| formula | symmetry | functional | largest spin moment within a sphere [μB] |
|---|---|---|---|
| Rh3CoSc4 | Pmmm | r²SCAN | 1.33 |
| Y3CAs | Cmcm | r²SCAN | 0.11 |